Task: estimate the PET-OMat-S (machine-learned potential) result for B19 TiAu martensite.
Answer: unit cell volume 68.46 Å³ and number of formula units Z 2

Q: What does Hartree-Fock give for Mg2Cd4S5Se [Pmm2]?
A: The unit cell volume (Z = 1) is 257.8 Å³ and the volume per atom is 21.48 Å³.